r2SCAN+rVV10 gives C22H30MnN12O8 (P-1) a depth of the opposite-spin VBM below the overall VBM of 1.72 eV and an energy separation between the spin-up and spin-down conduction band minima of 0.01 eV.
r²SCAN gives CuPt-ordered GaAs0.5P0.5 a maximum Pockels coefficient r_max of 2.03 pm/V, a (n³r)_max of 67.6 pm/V and a maximum electro-optic figure of merit n³r/ε (ε along the field) of 5.47 pm/V.
r²SCAN predicts that orthorhombic Co-Cu-In compound CoCu2In3 (Cmmm, orthorhombic) has a largest atom-resolved magnetic moment of 1.20 Bohr magnetons, a magnetization of 0.00 T, an absolute spin polarisation at the Fermi level of 0.00 % and a lowest energy among non-FM spin configurations, referenced to FM of -42 meV per magnetic atom.
r²SCAN predicts that LaPd2ZnAl (I-4m2) has a Re(ε) at 633 nm of -9.8 and an Im(ε) at 633 nm of 10.